1. YNbO₄ (yttrium orthoniobate) (P2/c), 300 K: r2SCAN meta-GGA 3rd-order/2nd-order force ratio in percent for thermal displacements with classical statistics 14, percentage share of four-phonon interactions in the scattering of heat-conducting phonons 4, percentage contribution of tunneling to thermal conductivity 6
2. AlF₆H₆KO₂ (Pa3̄), 300 K: r2SCAN meta-GGA 3rd-order/2nd-order force ratio in percent for thermal displacements with classical statistics 23, percentage contribution of tunneling to thermal conductivity 40
3. CdMgSeTe (Cc), 300 K: r2SCAN+rVV10 3rd-order/2nd-order force ratio in percent for thermal displacements with classical statistics 24, percentage share of four-phonon interactions in the scattering of heat-conducting phonons 18, percentage contribution of tunneling to thermal conductivity 2
4. GaS₅ScSr₂ (Cmc2₁), 300 K: r2SCAN meta-GGA 3rd-order/2nd-order force ratio in percent for thermal displacements with classical statistics 20, percentage share of four-phonon interactions in the scattering of heat-conducting phonons 8, percentage contribution of tunneling to thermal conductivity 7
5. Y2NiTiO6 (P21/c), at 600 K: r2SCAN+U 3rd-order/2nd-order force ratio in percent for thermal displacements with classical statistics 20, percentage share of four-phonon interactions in the scattering of heat-conducting phonons 12, percentage contribution of tunneling to thermal conductivity 25
6. F₆PdSn (R3̄), 300 K: r2SCAN meta-GGA 3rd-order/2nd-order force ratio in percent for thermal displacements with classical statistics 20, percentage share of four-phonon interactions in the scattering of heat-conducting phonons 21, percentage contribution of tunneling to thermal conductivity 5
7. InMgSb (Pnma), 300 K: r2SCAN+rVV10 3rd-order/2nd-order force ratio in percent for thermal displacements with classical statistics 28, percentage share of four-phonon interactions in the scattering of heat-conducting phonons 21, percentage contribution of tunneling to thermal conductivity 22
8. CuO₃Ta (C2/m), 300 K: r2SCAN meta-GGA 3rd-order/2nd-order force ratio in percent for thermal displacements with classical statistics 16, percentage share of four-phonon interactions in the scattering of heat-conducting phonons 16, percentage contribution of tunneling to thermal conductivity 10
9. Bi₂LaLi₃ (P3̄m1), 600 K: r2SCAN meta-GGA 3rd-order/2nd-order force ratio in percent for thermal displacements with classical statistics 29, percentage share of four-phonon interactions in the scattering of heat-conducting phonons 37, percentage contribution of tunneling to thermal conductivity 8
10. Cr2TiO4 (I41/amd), at 600 K: r2SCAN+U 3rd-order/2nd-order force ratio in percent for thermal displacements with classical statistics 25, percentage share of four-phonon interactions in the scattering of heat-conducting phonons 31, percentage contribution of tunneling to thermal conductivity 18
11. BLiO₄Si (I4̄), 600 K: r2SCAN meta-GGA 3rd-order/2nd-order force ratio in percent for thermal displacements with classical statistics 17, percentage share of four-phonon interactions in the scattering of heat-conducting phonons 12, percentage contribution of tunneling to thermal conductivity 5
12. Al₄O₈Si (C2/m), 300 K: r2SCAN meta-GGA 3rd-order/2nd-order force ratio in percent for thermal displacements with classical statistics 11, percentage share of four-phonon interactions in the scattering of heat-conducting phonons 3, percentage contribution of tunneling to thermal conductivity 2